Simulation summary

At the r2SCAN level, Ag1 Ba1 S1 Sc1 Se2 [Cmcm] shows a conduction-band effective mass along a of 0.44 m_e, a b-axis electron effective mass of 1.4 m_e and an electron effective mass along c of 1.6 m_e.

At the r2SCAN level, Ti4CO [P-3m1] shows a formation energy per atom of -1.3 eV/atom.

According to r2SCAN, Co2 Mn1 V1 [Fm3̄m] has a maximum atomic magnetic moment μ_max of 3.36 μB, a magnetization of 1.45 T, an absolute value of the spin polarization at EF of 75 % and a lowest energy among non-FM spin configurations, referenced to FM of 109 meV per magnetic atom.

At the WC level, Pd1 Se2 [P2₁/c] (under 3 GPa pressure) shows a theoretical band gap of 0.0 eV. When Pd1 Se2 (orthorhombic, Pbca) is measured, the band gap is 0.4 eV (polycrystal, thermal gap, p-type).

At the r²SCAN + SOC level, As1 Rh1 Te1 [P2₁3] (remark: The undoped crystal's own electrons and holes change the coefficient by 10 μV/K or more up to 10¹⁸ per cm³ at 600 K and up to 10¹⁹ at 900 K, and the second set's often at heavier doping and lower temperature too. Those values hang on the gap, and on giving electrons and holes the same relaxation time. r2SCAN usually makes a gap too narrow. HSE06 gives these bands a gap of 0.96 eV) shows an intrinsic electron or hole concentration at 600 K of 3.7e+17 cm^-3 and an intrinsic electron or hole concentration at 900 K of 6.4e+18 cm^-3.

According to HSE06 + SOC, free carriers (electrons) in Ca3 In1 P3 [Pnma] has a Seebeck coefficient (1e+18 cm⁻³ doping, 900 K) of -572 uV/K, a Seebeck coefficient (1e+19 cm⁻³ doping, 900 K) of -375 uV/K, a Seebeck coefficient (1e+20 cm⁻³ doping, 900 K) of -189 uV/K and a Seebeck coefficient (1e+21 cm⁻³ doping, 900 K) of -55 uV/K.

According to r²SCAN+U, the B2 Ca1 Mn1 O6(101̄4) surface [R3̄] (outermost layer O, subsurface O and B) has an occupied surface-state energy referenced to the valence band top of 0.65 eV, a depth of empty surface states below the conduction band minimum of 0.90 eV and a direction-averaged surface stress (tensile positive) of 1.2 N/m.

According to r2SCAN, Ti6Ge5 [Ibam] has a CIELAB lightness L* of 76, an a* (CIELAB colour) of 0.00, a CIE b* of 4 and a metric chroma C*ab of 4.